Within vdW-DF-cx, Cs2SnO3 [Cmcm] is found to have a net moment of 0.00 μB/formula unit.
Fe8Co4PbGe3 [P-43m] was studied in PBEsol (remark: another spin order may be lower), where its magnetic moment equals 20.50 μB per formula unit.
PaBO4 [I41/amd] was studied in r2SCAN, where its magnetic moment equals 0.00 μB per formula unit.
La4PtO8 [C2/m] was studied in r²SCAN+U+rVV10, where its total spin moment equals 0.00 μB per formula unit.
Within r2SCAN, Nb2Cu2B [P-1] is found to have a M_tot of 0.00 μB per formula unit.
Within r2SCAN, KAlAsH [P3m1] is found to have a total spin moment of 0.00 μB per formula unit.
Within r²SCAN+U, Fe2In3GaO9 [Cmcm] is found to have a magnetic moment of 0.00 μB/formula unit.
Within r²SCAN+rVV10, MoO3 [P31m] is found to have a magnetic moment per formula unit of 0.00 μB.
Sr2PtO4 [Pbam] was studied in r2SCAN, where its net magnetic moment equals 0.00 μB/formula unit.
Within r2SCAN, NiAl3Ge3 [Pmm2] is found to have a net moment per formula unit of 0.00 μB.
Within r²SCAN+D4, Pt2Te [Cmcm] is found to have a magnetic moment of 0.00 μB/formula unit.
Fe5Pt2Ni4Ag [Pmm2] was studied in PBEsol (remark: another spin order may be lower), where its total spin moment equals 16.56 μB per formula unit.
Within r²SCAN+rVV10, NaLiO [P4/nmm] is found to have a magnetic moment of 0.00 μB per formula unit.
Pd2AuBi [Pmma] was studied in r²SCAN+rVV10, where its magnetic moment per formula unit equals 0.00 μB.
IrIn5 [Pmma] was studied in r2SCAN, where its total magnetic moment equals 0.00 μB per formula unit.
Within PBEsol, CaMg9FeCo [P-6m2] (remark: another spin order may be lower) is found to have a M_tot of 2.14 μB per formula unit.